Computed values

RhAsS (Pca21) by HSE06 + spin-orbit coupling → Seebeck coefficient at zero doping and 900 K with 1/τ(E) ∝ DOS(E) 227 uV/K
Ba3Mg2Sb4 (C2/m) by r2SCAN + spin-orbit coupling (remark: The undoped crystal's own electrons and holes change the coefficient by 10 μV/K or more up to 10²⁰ per cm³ at 300 K, up to 10²⁰ at 600 K and up to 10²⁰ at 900 K, and the second set's often at heavier doping and lower temperature too. Those values, of which some even have their sign reversed, hang on the overlap, and on giving electrons and holes the same relaxation time. r2SCAN can close a real gap. HSE06 gives these bands no gap) → Seebeck coefficient at zero doping and 300 K with 1/τ(E) ∝ DOS(E) -20 uV/K, Seebeck coefficient at zero doping and 600 K with 1/τ(E) ∝ DOS(E) -39 uV/K, Seebeck coefficient at zero doping and 900 K with 1/τ(E) ∝ DOS(E) -56 uV/K
Ag5AuF6 (C2/m) by r2SCAN + spin-orbit coupling (remark: The undoped crystal's own electrons and holes change the coefficient by 10 μV/K or more up to 10¹⁸ per cm³ at 600 K and up to 10²⁰ at 900 K, and the second set's often at heavier doping and lower temperature too. Those values, of which some even have their sign reversed, hang on the gap, and on giving electrons and holes the same relaxation time. r2SCAN usually makes a gap too narrow. HSE06 gives these bands a gap of 1.76 eV) → Seebeck coefficient at zero doping and 600 K with 1/τ(E) ∝ DOS(E) -593 uV/K, Seebeck coefficient at zero doping and 900 K with 1/τ(E) ∝ DOS(E) -439 uV/K
sulphotsumoite (Bi3Te2S) by r2SCAN + spin-orbit coupling (remark: The undoped crystal's own electrons and holes change the coefficient by 10 μV/K or more up to 10¹⁹ per cm³ at 300 K, up to 10²⁰ at 600 K and up to 10²⁰ at 900 K, and the second set's often at heavier doping and lower temperature too. Those values hang on the gap, and on giving electrons and holes the same relaxation time. r2SCAN usually makes a gap too narrow. HSE06 gives these bands a gap of 0.04 eV) → Seebeck coefficient at zero doping and 300 K with 1/τ(E) ∝ DOS(E) 94 uV/K, Seebeck coefficient at zero doping and 600 K with 1/τ(E) ∝ DOS(E) 48 uV/K
Cu2HfTe3 (C2/m) by HSE06 + spin-orbit coupling → Seebeck coefficient at zero doping and 300 K with 1/τ(E) ∝ DOS(E) 605 uV/K, Seebeck coefficient at zero doping and 600 K with 1/τ(E) ∝ DOS(E) 289 uV/K, Seebeck coefficient at zero doping and 900 K with 1/τ(E) ∝ DOS(E) 173 uV/K
K2AgVS4 (Fddd) by r2SCAN + spin-orbit coupling → Seebeck coefficient at zero doping and 900 K with 1/τ(E) ∝ DOS(E) 818 uV/K
BaIn (Cmcm) by r2SCAN + spin-orbit coupling (remark: The undoped crystal's own electrons and holes change the coefficient by 10 μV/K or more up to 10²¹ per cm³ at 300 K, up to 10²¹ at 600 K and up to 10²¹ at 900 K, and the second set's often at heavier doping and lower temperature too. Those values, of which some even have their sign reversed, hang on the overlap, and on giving electrons and holes the same relaxation time. r2SCAN can close a real gap. HSE06 gives these bands no gap) → Seebeck coefficient at zero doping and 300 K with 1/τ(E) ∝ DOS(E) -8 uV/K, Seebeck coefficient at zero doping and 600 K with 1/τ(E) ∝ DOS(E) 7 uV/K, Seebeck coefficient at zero doping and 900 K with 1/τ(E) ∝ DOS(E) 12 uV/K
ε-TaN (P-62m) by HSE06 + spin-orbit coupling → Seebeck coefficient at zero doping and 300 K with 1/τ(E) ∝ DOS(E) 5 uV/K, Seebeck coefficient at zero doping and 600 K with 1/τ(E) ∝ DOS(E) 10 uV/K, Seebeck coefficient at zero doping and 900 K with 1/τ(E) ∝ DOS(E) 14 uV/K
InP5 (Pmc21) by HSE06 + spin-orbit coupling → Seebeck coefficient at zero doping and 600 K with 1/τ(E) ∝ DOS(E) -320 uV/K, Seebeck coefficient at zero doping and 900 K with 1/τ(E) ∝ DOS(E) -152 uV/K
Bi4In2S9 (P-3c1) by r2SCAN + spin-orbit coupling (remark: The undoped crystal's own electrons and holes change the coefficient by 10 μV/K or more up to 10¹⁸ per cm³ at 600 K and up to 10¹⁹ at 900 K, and the second set's often at heavier doping and lower temperature too. Those values hang on the gap, and on giving electrons and holes the same relaxation time. r2SCAN usually makes a gap too narrow. HSE06 gives these bands a gap of 0.86 eV) → Seebeck coefficient at zero doping and 300 K with 1/τ(E) ∝ DOS(E) -684 uV/K, Seebeck coefficient at zero doping and 600 K with 1/τ(E) ∝ DOS(E) -351 uV/K, Seebeck coefficient at zero doping and 900 K with 1/τ(E) ∝ DOS(E) -218 uV/K
Zr2NiRuBi2 (I-42d) by r2SCAN + spin-orbit coupling (remark: The undoped crystal's own electrons and holes change the coefficient by 10 μV/K or more up to 10¹⁸ per cm³ at 600 K and up to 10¹⁹ at 900 K, and the second set's often at heavier doping and lower temperature too. Those values, of which some even have their sign reversed, hang on the gap, and on giving electrons and holes the same relaxation time. HSE06 gives these bands a gap of 0.67 eV) → Seebeck coefficient at zero doping and 300 K with 1/τ(E) ∝ DOS(E) 382 uV/K, Seebeck coefficient at zero doping and 600 K with 1/τ(E) ∝ DOS(E) 41 uV/K, Seebeck coefficient at zero doping and 900 K with 1/τ(E) ∝ DOS(E) -98 uV/K
Al2GeTe4 (I-4) by r2SCAN + spin-orbit coupling (remark: The undoped crystal's own electrons and holes change the coefficient by 10 μV/K or more up to 10¹⁸ per cm³ at 600 K and up to 10¹⁹ at 900 K, and the second set's often at heavier doping and lower temperature too. Those values hang on the gap, and on giving electrons and holes the same relaxation time. r2SCAN usually makes a gap too narrow. HSE06 gives these bands a gap of 0.88 eV) → Seebeck coefficient at zero doping and 300 K with 1/τ(E) ∝ DOS(E) -495 uV/K, Seebeck coefficient at zero doping and 600 K with 1/τ(E) ∝ DOS(E) -218 uV/K, Seebeck coefficient at zero doping and 900 K with 1/τ(E) ∝ DOS(E) -121 uV/K
HgCd4Se5 (R3m) by r2SCAN + spin-orbit coupling (remark: The undoped crystal's own electrons and holes change the coefficient by 10 μV/K or more up to 10¹⁸ per cm³ at 600 K and up to 10¹⁹ at 900 K, and the second set's often at heavier doping and lower temperature too. Those values, of which some even have their sign reversed, hang on the gap, and on giving electrons and holes the same relaxation time. r2SCAN usually makes a gap too narrow. HSE06 gives these bands a gap of 0.86 eV) → Seebeck coefficient at zero doping and 300 K with 1/τ(E) ∝ DOS(E) -684 uV/K, Seebeck coefficient at zero doping and 600 K with 1/τ(E) ∝ DOS(E) -329 uV/K, Seebeck coefficient at zero doping and 900 K with 1/τ(E) ∝ DOS(E) -215 uV/K
ZnIn4P4S (R3m) by r2SCAN + spin-orbit coupling (remark: The undoped crystal's own electrons and holes change the coefficient by 10 μV/K or more up to 10¹⁸ per cm³ at 900 K, and the second set's often at heavier doping and lower temperature too. Those values hang on the gap, and on giving electrons and holes the same relaxation time. r2SCAN usually makes a gap too narrow. HSE06 gives these bands a gap of 1.36 eV) → Seebeck coefficient at zero doping and 600 K with 1/τ(E) ∝ DOS(E) -821 uV/K, Seebeck coefficient at zero doping and 900 K with 1/τ(E) ∝ DOS(E) -546 uV/K
Ag4TiSe4 (I-42m) by r2SCAN + spin-orbit coupling (remark: The undoped crystal's own electrons and holes change the coefficient by 10 μV/K or more up to 10¹⁸ per cm³ at 900 K, and the second set's often at heavier doping and lower temperature too. Those values hang on the gap, and on giving electrons and holes the same relaxation time. r2SCAN usually makes a gap too narrow) → Seebeck coefficient at zero doping and 900 K with 1/τ(E) ∝ DOS(E) 280 uV/K
YMgGa (P-62m) by HSE06 + spin-orbit coupling → Seebeck coefficient at zero doping and 300 K with 1/τ(E) ∝ DOS(E) 8 uV/K, Seebeck coefficient at zero doping and 600 K with 1/τ(E) ∝ DOS(E) 14 uV/K, Seebeck coefficient at zero doping and 900 K with 1/τ(E) ∝ DOS(E) 13 uV/K
AgZn2GaSe4 (I-42m) by r2SCAN + spin-orbit coupling → Seebeck coefficient at zero doping and 900 K with 1/τ(E) ∝ DOS(E) -648 uV/K
BaSbSe2F (P-1) by r2SCAN + spin-orbit coupling (remark: The undoped crystal's own electrons and holes change the coefficient by 10 μV/K or more up to 10¹⁸ per cm³ at 900 K, and the second set's often at heavier doping and lower temperature too. Those values hang on the gap, and on giving electrons and holes the same relaxation time. r2SCAN usually makes a gap too narrow. HSE06 gives these bands a gap of 1.77 eV) → Seebeck coefficient at zero doping and 900 K with 1/τ(E) ∝ DOS(E) -766 uV/K
AgIn2SbTe2 (Cmc21) by r2SCAN + spin-orbit coupling (remark: The undoped crystal's own electrons and holes change the coefficient by 10 μV/K or more up to 10¹⁸ per cm³ at 300 K, up to 10¹⁹ at 600 K and up to 10²⁰ at 900 K, and the second set's often at heavier doping and lower temperature too. Those values, of which some even have their sign reversed, hang on the gap, and on giving electrons and holes the same relaxation time. r2SCAN usually makes a gap too narrow. HSE06 gives these bands a gap of 0.35 eV) → Seebeck coefficient at zero doping and 300 K with 1/τ(E) ∝ DOS(E) -309 uV/K, Seebeck coefficient at zero doping and 600 K with 1/τ(E) ∝ DOS(E) -155 uV/K, Seebeck coefficient at zero doping and 900 K with 1/τ(E) ∝ DOS(E) -112 uV/K
BaSrAg2P2 (P-3m1) by r2SCAN + spin-orbit coupling (remark: The undoped crystal's own electrons and holes change the coefficient by 10 μV/K or more up to 10¹⁹ per cm³ at 600 K and up to 10¹⁹ at 900 K, and the second set's often at heavier doping and lower temperature too. Those values hang on the gap, and on giving electrons and holes the same relaxation time. r2SCAN usually makes a gap too narrow. HSE06 gives these bands a gap of 0.72 eV) → Seebeck coefficient at zero doping and 300 K with 1/τ(E) ∝ DOS(E) 625 uV/K, Seebeck coefficient at zero doping and 600 K with 1/τ(E) ∝ DOS(E) 333 uV/K, Seebeck coefficient at zero doping and 900 K with 1/τ(E) ∝ DOS(E) 236 uV/K
Hg2SnSiP4 (I-4) by r2SCAN + spin-orbit coupling (remark: The undoped crystal's own electrons and holes change the coefficient by 10 μV/K or more up to 10¹⁸ per cm³ at 900 K, and the second set's often at heavier doping and lower temperature too. Those values hang on the gap, and on giving electrons and holes the same relaxation time. r2SCAN usually makes a gap too narrow. HSE06 gives these bands a gap of 1.17 eV) → Seebeck coefficient at zero doping and 600 K with 1/τ(E) ∝ DOS(E) -613 uV/K, Seebeck coefficient at zero doping and 900 K with 1/τ(E) ∝ DOS(E) -387 uV/K
LiCuO (I4/mmm) by r2SCAN + spin-orbit coupling (remark: The undoped crystal's own electrons and holes change the coefficient by 10 μV/K or more up to 10¹⁸ per cm³ at 900 K, and the second set's often at heavier doping and lower temperature too. Those values hang on the gap, and on giving electrons and holes the same relaxation time. r2SCAN usually makes a gap too narrow. HSE06 gives these bands a gap of 2.29 eV) → Seebeck coefficient at zero doping and 900 K with 1/τ(E) ∝ DOS(E) -849 uV/K
CaCuBi (P63/mmc) by r2SCAN + spin-orbit coupling (remark: The undoped crystal's own electrons and holes change the coefficient by 10 μV/K or more up to 10²⁰ per cm³ at 300 K, up to 10²⁰ at 600 K and up to 10²⁰ at 900 K, and the second set's often at heavier doping and lower temperature too. Those values, of which some even have their sign reversed, hang on the overlap, and on giving electrons and holes the same relaxation time. r2SCAN can close a real gap) → Seebeck coefficient at zero doping and 300 K with 1/τ(E) ∝ DOS(E) 50 uV/K, Seebeck coefficient at zero doping and 600 K with 1/τ(E) ∝ DOS(E) 67 uV/K, Seebeck coefficient at zero doping and 900 K with 1/τ(E) ∝ DOS(E) 59 uV/K
Sc4GeTe4 (C2/m) by r2SCAN + spin-orbit coupling (remark: The undoped crystal's own electrons and holes change the coefficient by 10 μV/K or more up to 10²⁰ per cm³ at 300 K, up to 10²⁰ at 600 K and up to 10²⁰ at 900 K, and the second set's often at heavier doping and lower temperature too. Those values, of which some even have their sign reversed, hang on the overlap, and on giving electrons and holes the same relaxation time. r2SCAN can close a real gap. HSE06 gives these bands no gap) → Seebeck coefficient at zero doping and 300 K with 1/τ(E) ∝ DOS(E) 5 uV/K, Seebeck coefficient at zero doping and 600 K with 1/τ(E) ∝ DOS(E) 15 uV/K, Seebeck coefficient at zero doping and 900 K with 1/τ(E) ∝ DOS(E) 18 uV/K
Zr2SeS3 (C2/m) by r2SCAN + spin-orbit coupling (remark: The undoped crystal's own electrons and holes change the coefficient by 10 μV/K or more up to 10¹⁹ per cm³ at 900 K, and the second set's often at heavier doping and lower temperature too. Those values hang on the gap, and on giving electrons and holes the same relaxation time. r2SCAN usually makes a gap too narrow. HSE06 gives these bands a gap of 1.26 eV) → Seebeck coefficient at zero doping and 900 K with 1/τ(E) ∝ DOS(E) -123 uV/K
Ga4As3P (P-43m) by r2SCAN + spin-orbit coupling → Seebeck coefficient at zero doping and 900 K with 1/τ(E) ∝ DOS(E) -648 uV/K
Zr3Ni4Ge4 (Immm) by r2SCAN + spin-orbit coupling (remark: The undoped crystal's own electrons and holes change the coefficient by 10 μV/K or more up to 10²⁰ per cm³ at 300 K, up to 10²¹ at 600 K and up to 10²¹ at 900 K, and the second set's often at heavier doping and lower temperature too. Those values hang on the overlap, and on giving electrons and holes the same relaxation time. HSE06 gives these bands no gap) → Seebeck coefficient at zero doping and 300 K with 1/τ(E) ∝ DOS(E) 81 uV/K, Seebeck coefficient at zero doping and 600 K with 1/τ(E) ∝ DOS(E) 62 uV/K, Seebeck coefficient at zero doping and 900 K with 1/τ(E) ∝ DOS(E) 38 uV/K
TaAs2 (C2/m) by HSE06 + spin-orbit coupling → Seebeck coefficient at zero doping and 300 K with 1/τ(E) ∝ DOS(E) -52 uV/K, Seebeck coefficient at zero doping and 600 K with 1/τ(E) ∝ DOS(E) -56 uV/K, Seebeck coefficient at zero doping and 900 K with 1/τ(E) ∝ DOS(E) -49 uV/K
ZrS2 (P63mc) by HSE06 + spin-orbit coupling → Seebeck coefficient at zero doping and 900 K with 1/τ(E) ∝ DOS(E) 358 uV/K
InS (R-3m) by HSE06 + spin-orbit coupling → Seebeck coefficient at zero doping and 900 K with 1/τ(E) ∝ DOS(E) -861 uV/K
CaPtGe2 (Immm) by r2SCAN + spin-orbit coupling (remark: The undoped crystal's own electrons and holes change the coefficient by 10 μV/K or more up to 10²¹ per cm³ at 300 K, up to 10²¹ at 600 K and up to 10²¹ at 900 K, and the second set's often at heavier doping and lower temperature too. Those values, of which some even have their sign reversed, hang on the overlap, and on giving electrons and holes the same relaxation time. HSE06 gives these bands no gap) → Seebeck coefficient at zero doping and 300 K with 1/τ(E) ∝ DOS(E) -8 uV/K, Seebeck coefficient at zero doping and 600 K with 1/τ(E) ∝ DOS(E) -6 uV/K, Seebeck coefficient at zero doping and 900 K with 1/τ(E) ∝ DOS(E) -6 uV/K
InF (P4/nmm) by r2SCAN + spin-orbit coupling (remark: The undoped crystal's own electrons and holes change the coefficient by 10 μV/K or more up to 10²¹ per cm³ at 300 K, up to 10²¹ at 600 K and up to 10²¹ at 900 K, and the second set's often at heavier doping and lower temperature too. Those values, of which some even have their sign reversed, hang on the overlap, and on giving electrons and holes the same relaxation time. r2SCAN can close a real gap. HSE06 gives these bands no gap) → Seebeck coefficient at zero doping and 300 K with 1/τ(E) ∝ DOS(E) -6 uV/K, Seebeck coefficient at zero doping and 600 K with 1/τ(E) ∝ DOS(E) -12 uV/K, Seebeck coefficient at zero doping and 900 K with 1/τ(E) ∝ DOS(E) -17 uV/K